DFT results

Within PET-OMAD-S (machine-learned potential), SrMg₂Hg₆ (space group Immm, orthorhombic) (+1.2% biaxial strain in the (001) plane) (remark: doubtful: it relaxed to a cell whose proportions differ from the given one's by over 8%) is found to have an energy relative to the unstrained structure of 1.041 meV/atom and an avg. in-plane stress (+ = tension) of 0.554 GPa.

Within DFT (r2SCAN), MgZn₃O₄ (space group P-4m2, tetragonal) (+2% biaxial strain in the (001) plane) is found to have an energy relative to the unstrained structure of 2.840 meV/atom and an avg. in-plane stress (+ = tension) of 1.899 GPa.

Within PET-OMat-S (machine-learned potential), Rh2O3(II)-type Fe₂O₃ (space group Pbcn, orthorhombic) (+1% uniaxial strain along [100], other dimensions held) is found to have an energy relative to the unstrained structure of 0.924 meV/atom and a uniaxial stress σ (positive in tension) of 2.823 GPa.

Ti₃TaCo₄Al₄ (space group Pmm2, orthorhombic) (+0.5% biaxial strain in the (001) plane) was studied in EAM (force field) (remark: doubtful: it relaxed to a cell whose proportions differ from the given one's by over 8%), where its energy relative to the unstrained structure equals 0.222 meV/atom and its avg. in-plane stress (+ = tension) equals 0.471 GPa.

Within EAM (force field), TiTaNi₂Al₄ (space group Pmm2, orthorhombic) (-3% uniaxial strain along [001]) (remark: doubtful: it relaxed to a cell whose proportions differ from the given one's by over 8%) is found to have an energy relative to the unstrained structure of 2.750 meV/atom and a uniaxial stress σ (positive in tension) of -2.023 GPa.

Within MACE-MPA-0 (machine-learned potential), RuCu₃Al₈ (space group C222, orthorhombic) (+1.2% biaxial strain in the (010) plane) is found to have an energy relative to the unstrained structure of 2.609 meV/atom and an avg. in-plane stress (+ = tension) of 2.248 GPa.

Within r²SCAN+D3(BJ)-ATM, chalcostibite CuSbS₂ (space group Pnma, orthorhombic) (-2.4% biaxial strain in the (001) plane) is found to have an energy relative to the unstrained structure of 8.592 meV/atom and an avg. in-plane stress (+ = tension) of -2.860 GPa.

Within SG4, MgPb₃Sn₂S₆ (space group P3m1, trigonal) (-1.5% biaxial strain in the (0001) plane) is found to have an energy relative to the unstrained structure of 2.397 meV/atom and an avg. in-plane stress (+ = tension) of -1.114 GPa.

T′-La₂CuO₄ (space group I4/mmm, tetragonal) (+1.6% biaxial strain in the (100) plane) was studied in MACE-MPA-0 (machine-learned potential), where its energy relative to the unstrained structure equals 4.103 meV/atom and its avg. in-plane stress (+ = tension) equals 2.745 GPa.

GaAlN₂ (space group Cm, monoclinic) (+2.25% uniaxial strain along [100], other dimensions held) was studied in DFT (r2SCAN), where its energy relative to the unstrained structure equals 6.218 meV/atom and its uniaxial stress σ (positive in tension) equals 8.027 GPa.

Ag₂ZnSiSSe₃ (space group Cm, monoclinic) (-0.8% biaxial strain in the (100) plane) was studied in PET-OMAD-S (machine-learned potential), where its energy relative to the unstrained structure equals 0.889 meV/atom and its avg. in-plane stress (+ = tension) equals -0.815 GPa.

Pb₅S₂SeTe₂ (space group I4mm, tetragonal) (+3% biaxial strain in the (110) plane, other dimensions held) was studied in DFT-PBEsol, where its energy relative to the unstrained structure equals 14.90 meV/atom and its avg. in-plane stress (+ = tension) equals 2.485 GPa.